Q: What does r²SCAN give for BaZr(AsO₄)₂ in C2/m?
A: The effective mass of electrons is 1.20 mₑ.

Q: What does r²SCAN give for MgNb2S4 in Pnnm?
A: The effective mass of electrons is 0.67 mₑ.

Task: estimate the r²SCAN result for BaCuRuF₇ in Cc.
Answer: effective mass of electrons 26.00 mₑ

Q: What does HSE give for ordered Cs₁.₅Rb₀.₅O in P4̄m2?
A: The effective mass of electrons is 0.36 mₑ.

Q: What does BEEF-vdW give for NaAg₃Sr₂S₄ in Cm?
A: The effective mass of electrons is 0.21 mₑ.

Task: estimate the r2SCAN+D3(BJ) result for InGaS₃ in Cmc2₁ (ε = +1% along [001], all other strain components zero).
Answer: effective mass of electrons 0.24 mₑ

Task: estimate the r2SCAN+U result for Sr₂UNpO₆ in P2₁/c.
Answer: effective mass of electrons 2.70 mₑ

Q: What does r2SCAN+rVV10 give for RaMnSbF in P4/nmm?
A: The effective mass of electrons is 2.00 mₑ.

Task: estimate the r²SCAN result for Ca3ReO6 in P21/c.
Answer: effective mass of electrons 2.20 mₑ

Task: estimate the r2SCAN+rVV10 result for Bi3ScS6 in P21/m.
Answer: effective mass of electrons 0.59 mₑ

Q: What does EV93 give for K2SnCd2Te4 in C2/m (remark: doubtful)?
A: The effective mass of electrons is 0.39 mₑ.

Q: What does TASK give for KNaIn₂IBr₃ in Pm?
A: The effective mass of electrons is 0.85 mₑ.

Q: What does GGA-PBEsol give for In₂TeSSe in Cc?
A: The effective mass of electrons is 0.21 mₑ.

Q: What does r2SCAN+rVV10 give for Ba₃Ga₂Bi₄ in C2/c?
A: The effective mass of electrons is 0.31 mₑ.

Task: estimate the r2SCAN+rVV10 result for K2BiPuS4 in P2/m.
Answer: effective mass of electrons 21.00 mₑ

Q: What does r²SCAN give for YTaN2O in P21/c?
A: The effective mass of electrons is 0.58 mₑ.